DFT results

Within r²SCAN+rVV10, indium monoselenide (0001) (P-6m2) covered by hexagonal SrPd5 (0001) (remark: this method failed a lab check: work of separation) is found to have a work of separation of 1.20 J/m².
Within BLYP, neutral H in an interstitial position in trigonal NbTi2C3 (P-3m1) (24-atom supercell, referenced to the pure elements) (remark: doubtful: it includes the strain energy of another functional's geometry) is found to have a defect formation energy of 1.4 eV.
orthorhombic Ba2CuF6 (Cmce) (300 K) was studied in r²SCAN, where its median free path (heat carriers) equals 3.2 nm, its median speed (heat carriers) equals 1.8 km/s and its median lifetime (heat carriers) equals 1.9 ps.
monoclinic C8H4N16O2 (P21/c) was studied in r²SCAN+rVV10, where its electrons per atom (filled shells, C 2p) equals 2.1, its band centre from the valence band top (filled shells, C 2p) equals -6.49 eV, its electrons per atom (filled shells, H 1s) equals 0.6, its band centre from the valence band top (filled shells, H 1s) equals -7.27 eV, its electrons per atom (filled shells, O 2p) equals 3.8 and its band centre from the valence band top (filled shells, O 2p) equals -6.28 eV.
Within r²SCAN, NaCl-type LuS is found to have a mean phonon frequency (Lu) of 88 cm-1 and a mean phonon frequency (S) of 282 cm-1.
TlHg2PaCl6 (Fm-3m) was studied in r²SCAN+rVV10, where its volume equals 36 Å³/atom.
RuTi2O6 (P312) (on the lattice of TaTi2O6) was studied in PBEsol+DMFT, where its largest lasting moment of a d shell in the paramagnet equals 1.645 μB and its largest instantaneous moment of a d shell equals 2.050 μB.
Within HSE, monoclinic CrSe3 (P21/c) is found to have a calculated least direct gap of 1.71 eV.
Within r²SCAN+rVV10, triclinic Ag3GaSnO5 (P-1) (spin-paired calculation) is found to have a volume of 13 Å³/atom.
Within r²SCAN+rVV10 shifted to the HSE06 gap, LiInZrBr6 (P-31c) is found to have a refractive index at 589 nm (across c) of 2.36 and a refractive index at 589 nm (along c) of 2.47.
C10H10Br2CdN2 (Pnnm) was studied in r²SCAN+rVV10, where its mean electron mass equals 4.40 m_e.
Within r²SCAN, orthorhombic Sm2ReC2 (Pnma) is found to have a shear modulus of 68.8 GPa, a Young's modulus of 174 GPa, a Poisson ratio of 0.26, a density of 9.64 g/cm³, a hydrostatic bulk modulus of 121 GPa and a universal anisotropy index of 0.31.
Within PET-OMat-S (machine-learned potential), Mn4Fe2GeSi (P-4m2) (at 4 GPa) (remark: without LO-TO splitting) is found to have a top optical phonon of 364 cm-1.
monoclinic Sr3CePu2N6 (C2/m) was studied in r²SCAN, where its site moments (Ce) equals 0.09 μB and its site moments (Pu) equals 3.76 μB.
Within r²SCAN, tetragonal Yb2IrIn8 (P4/mmm) (remark: without LO-TO splitting) is found to have a top optical phonon of 176 cm-1.
Within r²SCAN+U, NiMnSb2O6 (C2/c) is found to have a free path beyond which half of the heat is carried at 300 K by the Boltzmann equation in r2SCAN+U of 35.5 nm and a share of the heat-carrying phonons' scattering that is by four-phonon collisions at 300 K by the Boltzmann equation in r2SCAN+U of 3.8 %.
NaHgCdF6 (Pc) was studied in r²SCAN, where its hole mass (at 3° from c) equals 8.5 m_e, its hole mass (along b) equals 39 m_e and its hole mass (at 3° from the normal to the bc plane) equals 48 m_e.
Ba2AuZn3Sn4 (P-4m2) was studied in r²SCAN, where its unscreened plasma energy of free electrons equals 4.00 eV, its least unscreened plasma energy over polarisations equals 3.14 eV, its lowest plasmon equals 11.18 eV, its sunlight absorbed by an opaque piece equals 40 %, its daylight through a 10 nm film equals 22 % and its width of hyperbolic range equals 0.05 eV.
Within r²SCAN, monoclinic Ca3GaSn3 (C2/m) is found to have an elastic constant (C11) of 74.1 GPa, an elastic constant (C12) of 30.9 GPa, an elastic constant (C13) of 19.7 GPa, an elastic constant (C22) of 70.4 GPa, an elastic constant (C23) of 27.9 GPa and an elastic constant (C33) of 90.3 GPa.
Within r²SCAN + SOC, orthorhombic BaLaCuSeS2 (Cmcm) is found to have a undoped conductivity over relaxation time (a, 900 K) of 0.00086 ×10¹⁸ per Ω m s, a undoped conductivity over relaxation time (b, 900 K) of 0.00033 ×10¹⁸ per Ω m s and a undoped conductivity over relaxation time (c, 900 K) of 0.00035 ×10¹⁸ per Ω m s.
Within r²SCAN+rVV10 shifted to the HSE06 gap, RbCuBr6 (P-1) is found to have a refractive index at 589 nm (at 29° from b) of 2.00, a refractive index at 589 nm (at 39° from a) of 1.84 and a refractive index at 589 nm (at 20° from c) of 3.18.
orthorhombic Rb2Be3S4 (Ibam) was studied in r²SCAN + SOC, where its valence spin splitting equals 0.00 meV, its valence spin splitting coefficient α equals 0.00 eV Å, its conduction spin splitting equals 0.00 meV and its conduction spin splitting coefficient α equals 0.00 eV Å.
Within r²SCAN, tetragonal LiThPt (P4/nmm) is found to have a calculated band gap with spin-orbit coupling of 0.00 eV.
Within r²SCAN, L12 UIn3 is found to have a sizes of spin moments (with spin-orbit coupling, U) of 2.42 μB.